Calculated properties

* Ca3Ni8In4 intermetallic (No. 186): r2SCAN unit cell volume (Z = 2) 514.2 Å³
* ordered Sn0.5Ge0.5O2 (No. 88): PET-OMAD-S (machine-learned potential) unit cell volume 248.8 Å³, number of atoms in the cell 24
* cobalt protactinium oxide (Co2Pa2O7) (No. 227): r²SCAN+U unit cell volume 1112 Å³, number of formula units Z 8
* calcium cadmium oxide (CaCd4O5) (No. 187): r2SCAN unit cell volume (Z = 2) 309.8 Å³
* 3R-tungsten(IV) sulfide (No. 160): PBE+D3(BJ) unit cell volume (hexagonal axes, Z = 3) 156.2 Å³
* AuLa2LiO2Se2 (No. 115): r2SCAN unit cell volume 154.9 Å³, number of atoms in the cell 8
* marcasite cobalt dinitride: CHGNet 0.3.0 (machine-learned potential) unit cell volume 46.88 Å³, number of atoms in the cell 6
* CoCu3Al4 intermetallic (No. 65): r2SCAN unit cell volume 198.9 Å³, number of formula units Z 2
* cadmium monoxide (No. 186): SCAN unit cell volume (8 atoms) 131.4 Å³
* ordered In0.5Al0.5Po (No. 140): r2SCAN unit cell volume 532.5 Å³, number of atoms in the cell 16
* lithium zinc scandium sulfide (LiZn2ScS4) (No. 164): r²SCAN+rVV10 unit cell volume 149.9 Å³, number of atoms in the cell 8
* MnSnS2 (Pmn21): r²SCAN+rVV10 unit cell volume (Z = 18) 1639 Å³
* In5P2BiSb2 (No. 160): r2SCAN unit cell volume (hexagonal axes) 955.3 Å³, number of atoms in the cell 30
* ordered Hf0.5Ti0.5O2 (No. 65): SevenNet-l3i5+D3(BJ) (machine-learned potential) unit cell volume 138.4 Å³, number of atoms in the cell 12, volume per atom 11.54 Å³
* RuIr4 intermetallic (No. 87): r2SCAN unit cell volume 140.5 Å³, number of atoms in the cell 10, volume per atom 14.05 Å³
* Al2TeS (Fmmm): LDA unit cell volume (32 atoms) 749.2 Å³
* potassium silver fluoride (KAgF2) (No. 194): r²SCAN+D4 unit cell volume 129.9 Å³, number of atoms in the cell 8
* barium yttrium palladium sulfide (BaYPdS3) (No. 63): r2SCAN unit cell volume 565.0 Å³, number of atoms in the cell 24
* V7Rh intermetallic (No. 139): rMS-RPBEl unit cell volume (Z = 2) 212.2 Å³, volume per atom 13.26 Å³
* aluminum hafnium oxide (Al2HfO5) (No. 63): r2SCAN unit cell volume (Z = 4) 353.3 Å³
* SnNa2Cl4F2 (No. 12): HSE06 unit cell volume (18 atoms) 398.1 Å³
* Mg2NiAu3 (R-3m): HSE06 unit cell volume (hexagonal axes) 316.9 Å³, number of atoms in the cell 18
* Fe3CoNi intermetallic (No. 63): EAM (force field) (remark: doubtful: it relaxed to a cell whose proportions differ from the given one's by over 8%) unit cell volume 229.9 Å³, number of formula units Z 4, volume per atom 11.50 Å³
* In2AlBi3 (P3m1): SevenNet-0 (machine-learned potential) unit cell volume (6 atoms) 228.9 Å³
* GaCu2Ag (P4/mmm): r2SCAN unit cell volume (Z = 1) 55.21 Å³
* ordered Cd0.2Zn0.8S (No. 156): PET-OMat-S (machine-learned potential) unit cell volume 426.5 Å³, number of atoms in the cell 20
* SnCdSeO6 (No. 149): PBEsol+D3 unit cell volume (9 atoms) 110.6 Å³
* PdAu3 (I4/mmm): EAM (force field) unit cell volume (8 atoms) 131.2 Å³
* HfPdNiGa intermetallic (No. 216): MACE-MPA-0 (machine-learned potential) unit cell volume (Z = 4) 246.2 Å³, volume per atom 15.39 Å³
* iron zirconium ruthenium telluride (FeZr3Ru2Te3) (No. 44): r²SCAN+rVV10 unit cell volume (Z = 2) 357.5 Å³
* gold manganese vanadium oxide (AuMnV2O7) (No. 5): PET-OMat-S (machine-learned potential) unit cell volume 300.7 Å³, number of atoms in the cell 22, volume per atom 13.67 Å³
* NiYBC (No. 129): PBEsol unit cell volume 94.14 Å³, number of formula units Z 2, volume per atom 11.77 Å³